| Compound | Space group | Functional | Density of states within about 0.4 eV of the Fermi level [states/eV per atom] |
|---|---|---|---|
| 1T-TiTe2 | P-3m1 | rev-vdW-DF2 | 0.554 |